Simulation summary

* CuNbTe2 in P21/m, no. 11: PBEsol+DMFT at 600 K with a fixed double counting share of the density of states projected onto magnetic ions at the poorer gap edge in dynamical mean-field theory (0 if there is no gap or a wide band sets it) 0.00 %